Simulation summary

FeKSe₂ (space group No. 15)
functional: r2SCAN
distance from potassium to the closest atom in its first coordination shell: 3.421 angstrom
longest center-to-vertex distance in the K coordination polyhedron: 3.581 angstrom